Calculated properties

UBi<sub>3</sub>Tl<sub>3</sub>S<sub>8</sub> (R-3m, no. 166); DFT-HSE06; theoretical minimum direct band gap 1.26 eV